* Ti2Sn3O10 (Cmm2): r2SCAN unit cell volume 685.8 Å³, number of formula units Z 4, volume per atom 11.43 Å³
* BaSiGe (P2/c): PET-OMat-S (machine-learned potential) unit cell volume 327.5 Å³, number of formula units Z 4